{"formula": "Mg5Ag4", "sg": "I4/mmm", "xc": "r2SCAN", "computed band gap [eV]": 0.00}
{"formula": "Fe2Co3Ni", "sg": "P4mm", "xc": "BLYP", "remark": "doubtful: it includes the strain energy of another functional's geometry", "energy of formation [eV/atom]": 0.03}
{"formula": "Ag7In6", "sg": "R-3m", "case": "(10-11) facet, slab thickness = 9.6 Å", "xc": "r2SCAN", "mean distance to the nearest neighbour [Å]": 2.844, "distance between the film's outermost nuclei [Å]": 9.533, "shortest distance between two atoms [Å]": 2.774}
{"formula": "Ba2Cu2CoO2S2", "sg": "I4/mmm", "xc": "r2SCAN", "elongation of the equilibrium shape": 1, "flatness of the equilibrium shape": 1.17, "mean surface energy of the equilibrium shape [J/m²]": 0.62, "formation energy of a 5 nm particle [eV per atom]": -1.451, "sphericity of the equilibrium shape": 0.92}
{"formula": "NaCdAs", "sg": "P-6m2", "xc": "LDA", "bulk modulus [GPa]": 36}
{"formula": "Lu7YO12", "sg": "I2_12_12_1", "xc": "r2SCAN", "electron Frohlich coupling": 1.70, "electron polaron binding [meV]": 122, "electron polaron mass [m_e]": 0.63, "hole Frohlich coupling": 4.52, "hole polaron binding [meV]": 339, "hole polaron mass [m_e]": 11}
{"formula": "Hf2Ti4In2C", "sg": "Immm", "xc": "r2SCAN", "net moment [μB/atom]": 0.00}
{"formula": "Sr4PtAsO", "sg": "I4mm", "xc": "r2SCAN+rVV10", "shear modulus [GPa]": 27.9, "Young's modulus [GPa]": 71.3, "Poisson ratio": 0.28, "density [g/cm³]": 5.69, "hydrostatic bulk modulus [GPa]": 52.9, "universal anisotropy index": 0.20}
{"formula": "Pd4PtAu4", "sg": "I4/mmm", "xc": "r2SCAN", "colour CIELAB (L*)": 83, "colour CIELAB (a*)": 1, "colour CIELAB (b*)": 6, "colour CIELAB (C*)": 6}
{"formula": "Sr3Zr2O7", "sg": "I4/mmm", "case": "free carriers (electrons)", "xc": "HSE06+SOC", "Seebeck coefficient at 900 K (doping 1e+18 per cm³) [μV/K]": -601, "Seebeck coefficient at 900 K (doping 1e+19 per cm³) [μV/K]": -404, "Seebeck coefficient at 900 K (doping 1e+20 per cm³) [μV/K]": -212, "Seebeck coefficient at 900 K (doping 1e+21 per cm³) [μV/K]": -66}
{"formula": "Cu3Mn3Te2O16", "sg": "Cm", "xc": "r2SCAN+U", "states at the Fermi level per eV per atom of its element (Cu 3d)": 0.29, "states at the Fermi level per eV per atom of its element (Mn 3d)": 0.035, "states at the Fermi level per eV per atom of its element (Te 5s)": 0.006, "states at the Fermi level per eV per atom of its element (Te 5p)": 0.011, "states at the Fermi level per eV per atom of its element (O 2p)": 0.13}
{"formula": "BaMoO3(SeO3)", "sg": "P2_1/c", "case": "vanadium replacing molybdenum", "xc": "DD-RSH-CAM", "transition level above valence band (+3/+1) [eV]": 2.32, "transition level below conduction band (+3/+1) [eV]": 3.49, "transition level above valence band (+1/-1) [eV]": 3.06, "transition level below conduction band (+1/-1) [eV]": 2.76}